Computed values

Sc3VFe4 (R-3m) / DFT-PBEsol / volume of the conventional unit cell (hexagonal axes) 326.5 Å³ / number of atoms in the cell 24
Sc10Ge3As3 (P-62m) / DFT (r2SCAN) / volume of the conventional unit cell 315.7 Å³ / number of atoms in the cell 16 / volume per atom 19.73 Å³
Au5Cd (Cmmm) / DFT (r2SCAN) / volume of the unit cell (12 atoms) 214.3 Å³
gamma-tellurium dioxide / DFT-PBEsol / unit cell volume (Z = 4) 181.7 Å³
hafnium(IV) nitride (Hf3N4) (C2/m) / DFT (r2SCAN) / unit-cell volume 183.8 Å³ / number of atoms in the cell 14 / volume per atom 13.13 Å³
CaGaSiN (P4/nmm) / HISS+SOC / conventional cell volume 134.1 Å³ / number of formula units Z 2
Sr24RhSi7O8 (Pm) / r2SCAN+rVV10 / unit-cell volume 1009 Å³ / number of formula units Z 1 / volume per atom 25.22 Å³
CoZnO2 (P1) / rigid-ion Morse (force field) / volume of the conventional unit cell 94.37 Å³ / number of formula units Z 2 / volume per atom 11.80 Å³
Ti2W2CoCu3 (I4mm) / EAM (force field) (remark: doubtful: it relaxed to a cell whose proportions differ from the given one's by over 8%) / conventional cell volume 230.6 Å³ / number of formula units Z 2
B2 PdCu / DFT-PBE / cell volume (2 atoms) 27.63 Å³
MnP-type chromium phosphide / DFT-PBEsol / unit-cell volume (Z = 4) 93.80 Å³
Ca2LaAg2Ga7 (R-3m) / DFT (r2SCAN) / unit cell volume (hexagonal axes, Z = 3) 719.3 Å³
LaRhSi2 (Cmcm) / r2SCAN+rVV10 / unit cell volume 306.7 Å³ / number of atoms in the cell 16
Hf2TaS3Se3 (R3) / rVV10 / volume of the conventional unit cell (hexagonal axes, 27 atoms) 623.0 Å³ / volume per atom 23.07 Å³
NbAlSb (P4/nmm) / DFT (r2SCAN) / cell volume V (6 atoms) 118.0 Å³
iodosyl trifluoride (IOF3) (P2_12_12_1) / HSE06+D3 / unit cell volume (Z = 4) 316.8 Å³
In3AlP4 (R3m) / PET-OMAD-S+D3(BJ) (machine-learned potential) / unit-cell volume (hexagonal axes, 24 atoms) 562.6 Å³ / volume per atom 23.44 Å³
CeB6 (Pm-3m) / revPBE+D3 / cell volume V (Z = 1) 67.69 Å³ / volume per atom 9.670 Å³
Cr2SnSi3 (C2) / PET-OMat-S (machine-learned potential) / cell volume V 164.8 Å³ / number of formula units Z 2
CuAl2-type iron distannide / DFT-PBE / unit cell volume (12 atoms) 229.8 Å³
LiInS (Cmcm) / hybrid DFT (HSE06) / cell volume V (Z = 4) 270.4 Å³
Hf3In2Ga (Pbcm) / DFT (r2SCAN) / cell volume (24 atoms) 495.4 Å³ / volume per atom 20.64 Å³
SmRh2Zn3 (P6/mmm) / r2SCAN+rVV10 / volume of the conventional unit cell 99.48 Å³ / number of formula units Z 1
Zn4Re2Te3O20 (P-3) / r2SCAN+rVV10 / cell volume 360.8 Å³ / number of atoms in the cell 29
VO (I4/mmm) / MACE-MPA-0 (machine-learned potential) / cell volume 44.16 Å³ / number of formula units Z 2
TaRhCoCu (F-43m) / MACE-MPA-0 (machine-learned potential) / unit cell volume 218.6 Å³ / number of formula units Z 4
AuCuTe (Cmcm) / SOGGA11 / cell volume (Z = 4) 265.9 Å³ / volume per atom 22.16 Å³
ZrPtSi (Pnma) / DFT (r2SCAN) / unit-cell volume 196.2 Å³ / number of atoms in the cell 12 / volume per atom 16.35 Å³
Cu2WS4 (P-42m) / r2SCAN+rVV10 / conventional cell volume (Z = 1) 150.4 Å³ / volume per atom 21.48 Å³
barium antimonate (BaSb2O6) (P-31m) / r2SCAN+rVV10 / cell volume V (9 atoms) 140.8 Å³ / volume per atom 15.64 Å³
Ca2Al3Ga5 (P2) / DFT-PBEsol / cell volume V (10 atoms) 200.1 Å³
LiGdS2 (R-3m) / DFT (r2SCAN) / cell volume (hexagonal axes, Z = 3) 251.3 Å³